CdZn₂Te₃ (cadmium zinc telluride) (space group #9) was studied in r2SCAN+SOC, where its largest principal value of the undoped σ/τ tensor at 900 K equals 0.0011 ×10¹⁸ per Ω m s, its second-highest principal conductivity over scattering time at 900 K without doping equals 0.0011 ×10¹⁸ per Ω m s and its intrinsic conductivity per relaxation time σ/τ at 900 K along the least conductive axis equals 0.0011 ×10¹⁸ per Ω m s. Within DFT-HSE06, CrAgOF₄ (space group #2) is found to have a largest absolute integrated magnetization in any Cr atomic sphere of 1.83 Bohr magnetons, a largest absolute integrated magnetization in any Ag atomic sphere of 0.59 Bohr magnetons and a largest absolute integrated magnetization in any O atomic sphere of 0.41 Bohr magnetons. Within r2SCAN+U, Cd₂NpMoO₈ (cadmium neptunium molybdenum oxide) (space group #65) is found to have a formation energy of -2.05 eV/atom. Within r2SCAN with hybrid band edges, an amorphous Ta₀.₉Sr₀.₁O₂.₃₅/GaN gate stack (remark: a learned potential made the glass) is found to have a VBM of GaN relative to Ta₀.₉Sr₀.₁O₂.₃₅ of 1.148 eV. CdSn₂I₆ (cadmium tin iodide) (space group #12) was studied in DFT-HSE06, where its hole Fermi surface complexity factor (HSE06) equals 2.7, its HSE06 hole effective mass along the lightest direction equals 0.64 m_e, its HSE06 hole effective mass along the heaviest direction equals 2.53 m_e, its minimum same-k energy spacing between the topmost valence band and the next near the valence band maximum in HSE06 equals 0.33 eV, its assured N_v*K* for holes (HSE06) equals 2.7 and its assured hole density-of-states effective mass (HSE06) equals 2.33 m_e. CrCoAs (chromium cobalt arsenide) (space group #62) was studied in DFT-r2SCAN (remark: metallic, and in good metals electrons carry most of the heat), where its bulk-to-shear modulus ratio equals 1.88, its speed of sound (longitudinal) equals 5.35 km/s, its v_t equals 2.99 km/s, its average sound velocity equals 3.32 km/s, its T_D equals 418 K and its amorphous limit of the lattice thermal conductivity equals 1.1 W/(m·K). Within r2SCAN+rVV10, MnPt₂Se₆ (manganese platinum selenide) (space group #12) is found to have a sliding barrier ΔE_slide of 2.18 meV/Å^2. A (10-10) slab of NiAgBi₂ intermetallic (space group #164) (no spin) was studied in r2SCAN+rVV10, where its workfunction equals 4.28 eV. Y2In3Sn (space group Pmm2) was studied in DFT-r2SCAN, where its Y 4d contribution to N(E_F) in states per eV per Y atom equals 0.50, its In 5s contribution to N(E_F) in states per eV per In atom equals 0.054, its In 5p contribution to N(E_F) in states per eV per In atom equals 0.17, its Sn 5s contribution to N(E_F) in states per eV per Sn atom equals 0.068 and its Sn 5p contribution to N(E_F) in states per eV per Sn atom equals 0.23. Within DFT-r2SCAN, La₄CoAl intermetallic (space group #11) is found to have an average volume of lanthanum atoms by Bader partitioning of 27.8 Å³, an average volume of cobalt atoms by Bader partitioning of 24.4 Å³ and an average volume of aluminum atoms by Bader partitioning of 37.4 Å³. Within DFT-r2SCAN, Ir₇Zn intermetallic (space group #225) is found to have a density of 20.74 g/cm³, a formation energy with respect to competing phases of 16 meV/atom, a cohesive energy (E_coh) of 6.46 eV/atom and a Fermi-level density of states of 0.75 per eV per atom. ScWO₄ (scandium tungsten oxide) (space group #65) was studied in r2SCAN+U, where its average frequency weighted by the Sc partial VDOS equals 272 1/cm, its average frequency weighted by the W partial VDOS equals 178 1/cm and its average frequency weighted by the O partial VDOS equals 451 1/cm. Within DFT-r2SCAN, Sr₂AgZn intermetallic (space group #123) is found to have a calculated E_g of 0.00 eV. CePm₂SmN₄ (cerium promethium samarium nitride) (space group #10) was studied in DFT-HSE06 (remark: 4f moments left out), where its largest absolute integrated magnetization in any Ce atomic sphere equals 0.71 Bohr magnetons. Within r2SCAN+rVV10, rhombohedral dibismuth tritelluride (space group #166) (at 300 K) is found to have a median v_g (heat carriers, highest-κ direction) of 0.99 km/s and a median heat-carrier lifetime in the most thermally conductive direction of 18 ps. Y₁₀Sn₃As₃ (yttrium tin arsenide) (space group #189) was studied in DFT-r2SCAN, where its DOS at the Fermi level (SOC included) equals 0.57 per eV per atom.